DFT results

NbNi₇ (Fm3̄m); PBEsol; cell volume (32 atoms) 357.2 Å³; volume per atom 11.16 Å³
Ca₂Zn₁₂Ga₅ (R3̄m); r2SCAN; cell volume (hexagonal axes) 942.2 Å³; number of atoms in the cell 57
BaAuSn (P6₃/mmc); PBEsol; cell volume (Z = 2) 184.9 Å³
FeSi-type osmium monosilicide (P2₁3); PBE+SOC; cell volume 110.0 Å³; number of atoms in the cell 8
Cd₄ZnS₅ (R3m); r2SCAN; cell volume (hexagonal axes) 727.1 Å³; number of formula units Z 3
Gd₂Ni₂Zn (Immm); r2SCAN; cell volume 185.0 Å³; number of atoms in the cell 10
Ba₅(BO₃)₃F (Pnma); r²SCAN+D4; cell volume 1155 Å³; number of atoms in the cell 72; volume per atom 16.04 Å³
SrAuAl (P213); r2SCAN; cell volume (Z = 4) 318.4 Å³
SiSO (I2₁2₁2₁); r²SCAN+D3(BJ)-ATM; cell volume 217.3 Å³; number of formula units Z 4
LiYCu₂P₂ (P3̄m1); r2SCAN; cell volume 89.82 Å³; number of atoms in the cell 6
Zr₄Zn₆AlSn₅ (Fmmm); PBEsol; cell volume (64 atoms) 1193 Å³
Ga₂Al₂BiAs₃ (Fmm2); PET-OMat-S (machine-learned potential); cell volume 827.0 Å³; number of atoms in the cell 32
Tb₂O₃ (terbium sesquioxide) (P3̄m1); PET-OMat-S (machine-learned potential); cell volume (5 atoms) 69.97 Å³
Cu2MgSnTe4 (I-42m); optB86b-vdW; cell volume (Z = 2) 482.4 Å³; volume per atom 30.15 Å³
MgAgAs-type TiPtGe; r2SCAN; cell volume 210.4 Å³; number of atoms in the cell 12
Li₂HfAs₂ (P3̄m1); HSEsol; cell volume 89.45 Å³; number of formula units Z 1
Ag₃BiGa₂Se₆ (I4̄); HSE06; cell volume 1315 Å³; number of formula units Z 4; volume per atom 27.40 Å³
Ca3Cu2O4Cl2 (I4/mmm); r2SCAN; cell volume (Z = 2) 317.2 Å³
AsIO₆ (R3̄); r²SCAN+rVV10; cell volume (hexagonal axes, Z = 3) 246.0 Å³
LaPdZn₄Ge₂ (P4/mmm); r2SCAN; cell volume 148.4 Å³; number of formula units Z 1
PbSnO3 (P4mm); PET-OMat-S (machine-learned potential); cell volume 71.55 Å³; number of atoms in the cell 5
Mg₂SnPb₃As₄ (Pm); PBEsol; cell volume 253.0 Å³; number of atoms in the cell 10
Tl₂Ag₂ThTe₄ (C2/m); r²SCAN+rVV10; cell volume (18 atoms) 567.0 Å³
Ge₃Si₃C₂ (Cm); HSE03+SOC; cell volume 247.6 Å³; number of formula units Z 2
Y2TaNbO8 (P2); MACE-MPA-0 (machine-learned potential); cell volume 152.6 Å³; number of atoms in the cell 12
Li₂ZnNb₂O₇ (I4/mmm); PBE; cell volume 283.2 Å³; number of atoms in the cell 24
CoPt5 (P4/mmm); LDA; cell volume (6 atoms) 84.32 Å³; volume per atom 14.05 Å³
Ti₃Mo₃IrCu (R3); r2SCAN; cell volume (hexagonal axes) 361.9 Å³; number of atoms in the cell 24; volume per atom 15.08 Å³
Ta₂VCu (P4₂/mmc); HSE06 (remark: doubtful); cell volume (8 atoms) 127.3 Å³
GaAlAs2 (P-4m2); r2SCAN; cell volume (12 atoms) 273.7 Å³
TiPt2Al4 (R-3m); r2SCAN; cell volume (hexagonal axes, 21 atoms) 330.5 Å³
NaGaGeO₄ (I4̄); MS0; cell volume (Z = 2) 198.3 Å³; volume per atom 14.16 Å³